Computed values

r²SCAN+U predicts that MnAlGeO5 (Pnnm) has an energy above the convex hull of 0.0 meV/atom and a crystal density of 4.00 g cm⁻³. r²SCAN+U predicts that Li4FeP6O18 (P1, No. 1) has a formation energy of -2.42 eV per atom. DFT-PBEsol gives CeAuGe (P63mc, No. 186) ((11-20)-plane biaxial strain: -2.4%, cell clamped out of plane) a net magnetic moment μ of 0.33 μB per atom. DFT-r2SCAN gives Zr2Pt2Cu2InAl (P-4m2, No. 115) a L* (CIELAB colour) of 72, an a* value of 2, a color parameter b* of -1 and a C* (CIELAB color) of 3. DFT-r2SCAN gives Ag5Al7 (Pmm2, No. 25) an average Bader volume of Ag of 19.5 Å³ and an average Bader volume of Al of 14.2 Å³. r²SCAN + spin-orbit coupling gives free holes in BaSn2 (P-3m1, No. 164) (remark: The undoped crystal's own electrons and holes change the coefficient by 10 μV/K or more up to 10¹⁹ per cm³ at 300 K, up to 10²⁰ at 600 K and up to 10²⁰ at 900 K, and the second set's often at heavier doping and lower temperature too. Those values, of which some even have their sign reversed, hang on the overlap, and on giving electrons and holes the same relaxation time. r2SCAN can close a real gap. HSE06 gives these bands no gap) a thermopower at 300 K for a doping level of 1e+18 cm⁻³ of 63 uV/K, a thermopower at 300 K for a doping level of 1e+19 cm⁻³ of 86 uV/K and a thermopower at 300 K for a doping level of 1e+20 cm⁻³ of 54 uV/K. DFT-r2SCAN gives Fe3Ir3Si2 (R3m) a Fe 3d electron count per atom (filled states) of 6.6, a Fe 3d-band center vs. EF (occupied states) of -3.61 eV, an Ir 5d electron count per atom (filled states) of 8.1, an Ir 5d-band center vs. EF (occupied states) of -4.19 eV, a Si 3p electron count per atom (filled states) of 3.0 and a Si 3p-band center vs. EF (occupied states) of -5.71 eV. r²SCAN+rVV10 predicts that a-Sb23Se77 (remark: a learned potential made the glass) has a harmonic lattice specific heat CV at 500 K of 0.277 J/g·K and a harmonic lattice specific heat CV at 600 K of 0.278 J/g·K. DFT-r2SCAN predicts that LaZrCo2Sn2 (P-3m1, No. 164) has a lowest Γ-point phonon frequency excluding acoustic modes (imaginary reported as negative) of 101.9 cm-1. r²SCAN + spin-orbit coupling gives holes in AgCuCdSnSe4 (I-4) (remark: The undoped crystal's own electrons and holes change the coefficient by 10 μV/K or more up to 10¹⁹ per cm³ at 300 K, up to 10²⁰ at 600 K and up to 10²⁰ at 900 K, and the second set's often at heavier doping and lower temperature too. Those values, of which some even have their sign reversed, hang on the gap, and on giving electrons and holes the same relaxation time. r2SCAN usually makes a gap too narrow. HSE06 gives these bands a gap of 0.56 eV) a thermopower at 900 K for a doping level of 1e+18 cm⁻³ of -59 uV/K, a thermopower at 900 K for a doping level of 1e+19 cm⁻³ of -24 uV/K, a thermopower at 900 K for a doping level of 1e+20 cm⁻³ of 214 uV/K and a thermopower at 900 K for a doping level of 1e+21 cm⁻³ of 158 uV/K. DFT-PBEsol gives LaNi4Ag (F-43m, No. 216) a V/N of 14.4 Å³ per atom. DFT-r2SCAN predicts that CaNiCu2Ga4 (R-3m, No. 166) has an average Bader volume of Ca of 15.0 Å³, an average Bader volume of Ni of 12.6 Å³, an average Bader volume of Cu of 15.0 Å³ and an average Bader volume of Ga of 18.2 Å³.